self-consistent phonons (a learned potential corrected by PBEsol, on DFT's structure as the potential relaxed it when warm) predicts that RhBe3 in P63/mmc, no. 194 (temperature: 300) has a SCPH phonon entropy at 300 K using a machine-learned potential corrected to PBEsol of 68.0 J/(mol K).